Computed values

Calculations on rhombohedral Pd₈MgLa₃ (R3m) with r²SCAN yield a real part of the dielectric constant at a wavelength of 633 nm of -2.1 and an Im(ε) at 633 nm of 17.
Calculations on orthorhombic AlCuZr (Imma) with r²SCAN (remark: doubtful) yield a near-Fermi-level density of states (DOS, window half-width ≈ 0.2 eV) of 0.514 states/eV per atom and a maximum local spin moment of 0.722 μB.
Calculations on tetragonal GaAu₂MgCa (I4̄m2) with r²SCAN yield an unscreened free-carrier plasma energy ħω_p of 5.92 eV, a minimum unscreened plasma energy over polarizations of 5.70 eV, a lowest-energy plasmon of 10.06 eV, a Q_LSP (−ε′/ε″) at 633 nm of 1.9, a solar-weighted absorptance of an optically thick sample of 26 % and a luminous transmittance T_lum for a 10 nm thin film of 42 %.
With r²SCAN, we obtain for monoclinic Ga₄Ca₃Si₂ (C2/m) (-2% uniaxial deformation along [100]) a near-Fermi-level density of states (DOS, window half-width ≈ 0.2 eV) of 0.269 states/eV per atom, an E_strained − E_unstrained of 2.663 meV/atom and a σ (uniaxial, tension positive) of -1.880 GPa.
With r2SCAN+rVV10, we obtain for a sheet of MnSnSe4 (P2/m) (3 layers) an average nearest-neighbor distance of 2.547 Å, a thickness excluding van der Waals radii of 15.31 Å and a mean interlayer spacing ⟨d⟩ of 6.133 Å.
Calculations on an Oᵢ center in amorphous La₂Si₂O₇ (site-averaged, EF − E_VBM = 0, O₂ molecules as the reservoir) with HSE06 (remark: this method failed its lab check; a learned potential made the glass) yield a formation energy of the 0 charge state of 0.36 eV, a formation energy of the -1 charge state of 2.97 eV and a formation energy of the -2 charge state of 4.65 eV.
Calculations on the (11-20) surface of Mo2CoNi2Si4 (P-3m1) (3.8 Å film) with HSE06 yield a near-Fermi-level density of states (DOS, window half-width ≈ 0.2 eV) of 0.411 states/eV per atom.
With r2SCAN+rVV10 and HSE06, we obtain for monoclinic C₁₄H₁₄CoN₈O₂ (P2₁/c) a frequency of the most intense IR-active phonon of 2128 cm⁻¹, an intensity of the strongest infrared line of 3968 km/mol, a combined IR intensity of all vibrational modes of 10070 km/mol and a largest ωLO among the polar modes of 3220 cm⁻¹.
With r²SCAN, we obtain for orthorhombic MgLiGe (Pmmn) an interband contribution to ε2 at 3 eV of 29 and an interband contribution to ε2 at 5 eV of 6.8.
With HSE06, we obtain for trigonal ZnBa₃Ge₂O₈ (P3̄m1) a calculated Eg^dir of 5.30 eV and a calculated fundamental gap including spin–orbit effects of 5.14 eV.
Calculations on CoSe (F-43m) with r2SCAN+rVV10 yield an E_f of -0.27 eV atom⁻¹. Measurements on CoSe (P63/mmc) find a formation enthalpy of -14.6 kcal/mol, or -0.317 eV/atom (298 K).
With r2SCAN shifted to the HSE06 gap, we obtain for monoclinic MoDyO₄F (P2₁/c) a refractive index at 589 nm at 27° to the c axis of 1.96, a principal refractive index at 589 nm (51° from a) of 2.01 and a refractive index nb at 589 nm of 2.03.